Calculated properties

Within r2SCAN meta-GGA, L21 Cu2ZrAl is found to have a colour CIELAB (L*) of 73, a colour CIELAB (a*) of 4, a colour CIELAB (b*) of 9 and a colour CIELAB (C*) of 10.